Calculated properties

formula & symmetry & case & theory & isomer shift at Ru nuclei with respect to a metallic Ru absorber [mm/s] & Mössbauer quadrupole coupling of ruthenium [mm/s] & Vzz at the Ru nucleus [×10²¹ V/m²] & ηQ(Ru) \\
\hline
monoclinic chromium ruthenium antimonide CrRuSb6 & C2/m, No. 12 & Mössbauer signal from 99Ru nuclei & r2SCAN+rVV10 & -0.47 & 0.19 & 2.48 & 0.21 \\
orthorhombic LaRu2SbN & Cmcm, No. 63 & Mössbauer signal from 99Ru nuclei & r²SCAN & -0.43 & 0.30 & 3.88 & 0.37 \\
orthorhombic Sc-Ru-Al compound ScRuAl & Pnma, No. 62 & Mössbauer signal from 99Ru nuclei & r²SCAN & 0.04 & -0.49 & -6.29 & 0.29 \\
monoclinic barium zinc ruthenium oxide Ba6ZnRu2O12 & C2/m, No. 12 & Mössbauer signal from 99Ru nuclei & r²SCAN & 0.01 & -0.25 & -3.28 & 0.26 \\
monoclinic Rb2RuCl2F4 & C2/m, No. 12 & Mössbauer signal from 99Ru nuclei & r2SCAN+rVV10 & -0.29 & 1.52 & 19.7 & 0.10 \\
trigonal RbRuAsO6 & P312, No. 149 & Mössbauer signal from 99Ru nuclei & r²SCAN & 0.29 & -3.15 & -40.6 & 0.00 \\
tetragonal cerium ruthenium silicide CeRuSi & P4/nmm, No. 129 & Mössbauer signal from 99Ru nuclei & r²SCAN & -0.21 & 0.33 & 4.23 & 0.00 \\
trigonal Ba3NiRuSbO9 & P-3m1, No. 164 & Mössbauer signal from 99Ru nuclei & r²SCAN & -0.01 & -0.07 & -0.92 & 0.11 \\
Y2FeRuSi2 & P-4m2 & 99Ru Mössbauer spectrum & r²SCAN & -0.23 & -0.11 & -1.42 & 0.46 \\
tetragonal calcium ruthenium rhodium silicide Ca2RuRh3Si4 & P-4m2, No. 115 & Mössbauer signal from 99Ru nuclei & r²SCAN & -0.32 & 0.34 & 4.36 & 0.00 \\
RuPdAl2 & P4/mmm & 99Ru Mössbauer spectrum & r²SCAN & -0.45 & 0.34 & 4.37 & 0.00 \\
orthorhombic Sc-Co-Ru compound Sc6Co5Ru & Immm, No. 71 & Mössbauer signal from 99Ru nuclei & r²SCAN & 0.06 & 0.08 & 1.07 & 0.86 \\